{"compound": "Be3B2O6", "space_group": "R3, No. 146", "method": "r2SCAN", "bulk modulus [GPa]": 209}
{"compound": "fcc cobalt", "method": "PBEsol", "bulk modulus [GPa]": 241, "measured": "bulk modulus 187 GPa (fcc)"}
{"compound": "Nb2CSi", "space_group": "P-6m2", "method": "PBEsol", "bulk modulus [GPa]": 217}
{"compound": "Lu-Zn compound LuZn2", "space_group": "Imma, No. 74", "method": "r2SCAN", "bulk modulus [GPa]": 82}
{"compound": "rubidium indium diselenide", "space_group": "R-3m, No. 166", "method": "PET-OMAD-S (machine-learned potential)", "bulk modulus [GPa]": 39}
{"compound": "Eu4As2O", "space_group": "I4/mmm, No. 139", "method": "r2SCAN", "bulk modulus [GPa]": 56}
{"compound": "BeCdSSe", "space_group": "P3m1", "method": "optB86b-vdW", "bulk modulus [GPa]": 61}
{"compound": "aluminium chloride", "space_group": "R-3c, No. 167", "method": "PET-OMAD-S (machine-learned potential)", "bulk modulus [GPa]": 41}
{"compound": "NbAgCuAl", "space_group": "P4mm", "method": "SevenNet-0 (machine-learned potential)", "remark": "doubtful: it relaxed to a cell whose proportions differ from the given one's by over 8%", "bulk modulus [GPa]": 150}
{"compound": "ZrTiPt2Si2 (zirconium titanium platinum silicide)", "space_group": "Pmn21, No. 31", "method": "PET-MAD-S 1.6+D3(BJ) (machine-learned potential)", "bulk modulus [GPa]": 180}
{"compound": "U2BC2", "space_group": "I4/mmm", "method": "r2SCAN", "bulk modulus [GPa]": 189}
{"compound": "Sr3MgO4", "space_group": "Pm-3m", "method": "PBEsol", "bulk modulus [GPa]": 101}
{"compound": "zinc blende gallium phosphide", "space_group": "F-43m, No. 216", "method": "PBEsol", "bulk modulus [GPa]": 85, "measured": "bulk modulus 91.43 GPa"}
{"compound": "InB3N4", "space_group": "P-43m, No. 215", "system": "biaxially strained by -0.75% in the (001) plane", "method": "PBEsol", "bulk modulus [GPa]": 287}
{"compound": "cubic aluminum phosphide", "method": "PET-OMAD-S (machine-learned potential)", "bulk modulus [GPa]": 83, "measured": "bulk modulus 95 GPa"}
{"compound": "Ba2MnRhO6 (barium manganese rhodium oxide)", "space_group": "Fm-3m, No. 225", "method": "r²SCAN+U", "bulk modulus [GPa]": 116}
{"compound": "CsVTeO6", "space_group": "Ima2, No. 46", "method": "r2SCAN", "bulk modulus [GPa]": 112}
{"compound": "cubic cadmium fluoride", "system": "at the lattice parameters of HgF2", "method": "PET-OMAD-S (machine-learned potential)", "bulk modulus [GPa]": 71, "measured": "unstrained CdF2 (Fm-3m): bulk modulus 105.4 GPa (adiabatic)"}
{"compound": "zirconium digermanide", "space_group": "Cmcm, No. 63", "method": "r2SCAN", "bulk modulus [GPa]": 117}
{"compound": "NaInSe2 (sodium indium selenide)", "space_group": "R-3m, No. 166", "method": "PBEsol", "bulk modulus [GPa]": 42}
{"compound": "tellurium dioxide", "space_group": "P21/c, No. 14", "method": "r²SCAN+rVV10", "bulk modulus [GPa]": 36, "measured": "TeO2 (paratellurite, P41212): bulk modulus 44.4 GPa (powder, isothermal, diamond anvil cell XRD)"}
{"compound": "potassium tetrabromomercurate", "space_group": "Fd-3m, No. 227", "method": "r²SCAN+rVV10", "bulk modulus [GPa]": 19}
{"compound": "zinc-blende InP", "space_group": "F-43m", "method": "LDA", "bulk modulus [GPa]": 71, "measured": "bulk modulus 72.9 GPa"}
{"compound": "cadmium germanium nitride", "space_group": "R3m, No. 160", "method": "PET-OMAD-S (machine-learned potential)", "bulk modulus [GPa]": 127}